{"compound": "VPd2Pt", "space_group": "P4/mmm", "method": "PBEsol+DMFT", "electronic heat capacity coefficient γ [mJ/(mol K²)]": 50.80}
{"compound": "MoPtSe4", "space_group": "P-6m2", "method": "PBEsol+DMFT", "electronic heat capacity coefficient γ [mJ/(mol K²)]": 9.132}
{"compound": "CoPtSe4", "space_group": "P2/m", "system": "-3% uniaxial strain along [010]", "method": "PBEsol+DMFT", "electronic heat capacity coefficient γ [mJ/(mol K²)]": 5.010}
{"compound": "VWAl", "space_group": "P3m1", "method": "PBEsol+DMFT", "electronic heat capacity coefficient γ [mJ/(mol K²)]": 2.835}
{"compound": "RhNi4", "space_group": "I4/mmm", "system": "-2% biaxial strain in the (001) plane", "method": "PBEsol+DMFT", "electronic heat capacity coefficient γ [mJ/(mol K²)]": 56.90}
{"compound": "Ti4GaSi", "space_group": "I422", "method": "PBEsol+DMFT", "electronic heat capacity coefficient γ [mJ/(mol K²)]": 14.598}
{"compound": "Ti2Hf3WC3", "space_group": "P3m1", "method": "PBEsol+DMFT", "electronic heat capacity coefficient γ [mJ/(mol K²)]": 13.752}
{"compound": "RhGa2O6", "space_group": "Pnnm", "method": "PBEsol+DMFT", "electronic heat capacity coefficient γ [mJ/(mol K²)]": 25.632}
{"compound": "NbCu3", "space_group": "Pm-3m", "method": "PBEsol+DMFT", "electronic heat capacity coefficient γ [mJ/(mol K²)]": 25.680}
{"compound": "Co4NiCu3", "space_group": "R-3m", "method": "PBEsol+DMFT", "electronic heat capacity coefficient γ [mJ/(mol K²)]": 130.56}
{"compound": "BaNi2Si", "space_group": "Pmmn", "method": "PBEsol+DMFT", "electronic heat capacity coefficient γ [mJ/(mol K²)]": 4.944}
{"compound": "WMn2Ga", "space_group": "P4/mmm", "system": "(110) facet, 8.4 Å film", "method": "PBEsol+DMFT", "electronic heat capacity coefficient γ [mJ/(mol K²)]": 43.24}